First-principles data

Formula, Symmetry, Method, Result
Ba4Hf3S10, I4/mmm, PET-MAD-S 1.6 (machine-learned potential), unit cell volume 882.7 Å³; number of atoms in the cell 34; volume per atom 25.96 Å³
TaNb2Co8Al, Cm, DFT-PBEsol, unit-cell volume (24 atoms) 286.7 Å³
zinc-blende MgS, -, DFT-r2SCAN, cell volume V 180.7 Å³; number of atoms in the cell 8
AgPN2, I-42d, DFT-HSE06, unit cell volume (Z = 4) 176.0 Å³
Cr2BiTe6, P-31m, DFT (LDA), unit-cell volume (Z = 1) 237.3 Å³; volume per atom 26.36 Å³
CaMnIn4Se8, R3m, r2SCAN+rVV10, "cell volume V (hexagonal axes, Z = 3) 1126 Å³"
GeTcO4, P21/c, DFT-r2SCAN, unit-cell volume 122.8 Å³; number of atoms in the cell 12
LiMgF3, Cmcm, PET-MAD-S 1.6 (machine-learned potential), unit cell volume (20 atoms) 194.0 Å³
Ba2Zn7Al, P-4m2, SevenNet-0 (machine-learned potential), volume of the unit cell 225.8 Å³; number of formula units Z 1
CsCl-type CsBr, -, DFT-PBEsol, unit-cell volume (Z = 1) 76.60 Å³
CaPbTe2, P4/mmm, DFT-HSE06, unit cell volume (Z = 1) 134.7 Å³
Ca2CN2I2, C2/m, DFT-PBEsol, unit cell volume 352.5 Å³; number of atoms in the cell 14
Ge2Si9C, P3m1, DFT-PBEsol, conventional cell volume (12 atoms) 227.6 Å³
Si2CSn, Fmm2, DFT-r2SCAN, cell volume (Z = 4) 298.7 Å³
PbCrPuO6, P-31c, DFT-r2SCAN, cell volume V (Z = 2) 258.7 Å³
Ag2CuSn, P21/m, PET-MAD-S 1.6 (machine-learned potential), conventional cell volume 138.5 Å³; number of formula units Z 2
MgHg2Zn3Te6, Pmm2, PET-OMat-S (machine-learned potential), unit-cell volume (12 atoms) 392.4 Å³
NbRu3, P63/mmc, DFT-r2SCAN, conventional cell volume (Z = 2) 116.2 Å³; volume per atom 14.52 Å³
Ba2OsO6, P-3m1, optB86b-vdW, unit cell volume (9 atoms) 127.2 Å³; volume per atom 14.13 Å³
TiMoCoAl5, P4/mmm, SevenNet-l3i5 (machine-learned potential), cell volume V (8 atoms) 118.0 Å³
BaBiSbO6, P312, DFT-PBEsol, cell volume V (9 atoms) 148.8 Å³; volume per atom 16.54 Å³
CsY2Ag3S5, Cmcm, DFT-r2SCAN, cell volume V (Z = 4) 1047 Å³; volume per atom 23.79 Å³
Sc2Fe3Co, Cmcm, DFT-r2SCAN, volume of the unit cell (24 atoms) 348.5 Å³; volume per atom 14.52 Å³
Mn2RhB2, Cmmm, DFT-PBEsol, volume of the unit cell 93.02 Å³; number of atoms in the cell 10; volume per atom 9.302 Å³